compound & symmetry & method & result \\
\hline
orthorhombic V$_{3}$GaC & Cmcm, orthorhombic & PET-MAD-S 1.6 (machine-learned potential) & unit-cell volume 240.1 Å³; number of formula units Z 4 \\
tetragonal PbZrO$_{3}$ & P4mm, tetragonal & PBEsol & cell volume (Z = 1) 72.11 Å³ \\